Calculated properties

Task: estimate the PBEsol+DMFT result for L12 VPd3 (+2.4% biaxial strain in the (111) plane) (remark: not the ground state).
Answer: Sommerfeld coefficient γ 77.88 mJ/(mol K²)

Task: estimate the DFT-r2SCAN result for Rh12Ir3Cu (P4/mmm).
Answer: E above hull 25 meV atom⁻¹, cohesive energy per atom 5.65 eV atom⁻¹, N(EF) 1.14 per eV per atom, Sommerfeld parameter γ from the bare DOS at EF 43.0 mJ/(mol K²), theoretical density 14.2 g/cm^3 and SOC-corrected formation energy 0.000 eV atom⁻¹

Q: What does PBEsol+DMFT give for NbRh3Ga2 intermetallic (P4/mmm, No. 123)?
A: The Sommerfeld coefficient γ is 5.544 mJ/(mol K²).

Task: estimate the DFT-r2SCAN result for La2Pd5Zn intermetallic (I4mm, No. 107).
Answer: E above hull 100 meV atom⁻¹, cohesive energy per atom 4.46 eV atom⁻¹, N(EF) 0.59 per eV per atom, Sommerfeld parameter γ from the bare DOS at EF 11.12 mJ/(mol K²) and theoretical density 9.01 g/cm^3

Q: What does PBEsol+DMFT at 600 K with a fixed double counting give for MgCoGa (Imma) (double counting: fixed, bands: pbesol, kelvin: 600)?
A: The relative DMFT spectral weight of the magnetic ions at the poorer gap edge (taken as 0 for no gap or a gap set by a wide band) is 0.00 % and the electronic heat capacity coefficient by DMFT is 15.48 mJ/(mol K²).

Task: estimate the DFT-r2SCAN result for YZn11Al intermetallic (C2/m, No. 12).
Answer: E above hull 9 meV atom⁻¹, cohesive energy per atom 2.04 eV atom⁻¹, N(EF) 0.21 per eV per atom, Sommerfeld parameter γ from the bare DOS at EF 6.6 mJ/(mol K²) and theoretical density 6.98 g/cm^3

Q: What does DFT-r2SCAN give for titanium aluminum boride (Ti2AlB2) (P4/mbm, No. 127)?
A: The E above hull is 88 meV atom⁻¹, the cohesive energy per atom is 5.83 eV atom⁻¹, the N(EF) is 0.32 per eV per atom, the Sommerfeld parameter γ from the bare DOS at EF is 3.75 mJ/(mol K²) and the theoretical density is 4.30 g/cm^3.

Q: What does DFT-r2SCAN give for scandium tungsten zinc carbide (Sc2W4Zn3C3) (C2/c, No. 15)?
A: The E above hull is 27 meV atom⁻¹, the cohesive energy per atom is 5.89 eV atom⁻¹, the N(EF) is 0.42 per eV per atom, the Sommerfeld parameter γ from the bare DOS at EF is 11.9 mJ/(mol K²), the theoretical density is 10.56 g/cm^3 and the SOC-corrected formation energy is -0.280 eV atom⁻¹.